Computed values

SevenNet-l3i5 (machine-learned potential) run on Fe8Co7Pt intermetallic (P4/mmm) finished: volume of the conventional unit cell = 178.6 Å³, number of formula units Z = 1, volume per atom = 11.16 Å³
rigid-ion Morse (force field) run on Mg4Zn3O7 (magnesium zinc oxide) (Imm2) finished: volume of the conventional unit cell = 261.0 Å³, number of formula units Z = 2
r²SCAN run on MgS (magnesium sulfide) (R3m) finished: volume of the conventional unit cell (hexagonal axes, 48 atoms) = 1084 Å³
GGA-PBEsol run on GeSiO4 (Pmn2_1) finished: volume of the conventional unit cell = 103.1 Å³, number of atoms in the cell = 12
PET-OMat-S+D3(BJ) (machine-learned potential) run on In4GaP5 (indium gallium phosphide) (Cm) finished: volume of the conventional unit cell = 487.7 Å³, number of formula units Z = 2
optB88-vdW run on Ge4P5N3 (R3) finished: volume of the conventional unit cell (hexagonal axes, 36 atoms) = 558.1 Å³
r²SCAN run on CrB-type ScSi (Cmcm) finished: volume of the conventional unit cell = 144.6 Å³, number of atoms in the cell = 8
r²SCAN run on Ru2PdAl3 intermetallic (Cmmm) finished: volume of the conventional unit cell = 161.3 Å³, number of atoms in the cell = 12
DFT-LDA run on La2PSe (P4/mmm) finished: volume of the conventional unit cell (4 atoms) = 105.6 Å³
r2SCAN+rVV10 run on Li2HgSnSe4 (lithium mercury tin selenide) (I-42m) finished: volume of the conventional unit cell = 411.5 Å³, number of formula units Z = 2, volume per atom = 25.72 Å³
r²SCAN run on CaMg3Nb5 intermetallic (C2/m) finished: volume of the conventional unit cell (Z = 16) = 3146 Å³
GGA-PBEsol run on In3AlP3Sb (Pmm2) finished: volume of the conventional unit cell (8 atoms) = 209.3 Å³
DFT-LDA run on GaAl4As5 (gallium aluminum arsenide) (R3m) finished: volume of the conventional unit cell (hexagonal axes) = 669.1 Å³, number of formula units Z = 3
r2SCAN+rVV10 run on K2Ca(SeO3)2 (R-3) finished: volume of the conventional unit cell (hexagonal axes) = 535.3 Å³, number of atoms in the cell = 33
r²SCAN run on InGa3PAs3 (Amm2) finished: volume of the conventional unit cell = 376.1 Å³, number of formula units Z = 2, volume per atom = 23.51 Å³
HSE run on RbPbSbCl6 (P312) finished: volume of the conventional unit cell = 330.2 Å³, number of atoms in the cell = 9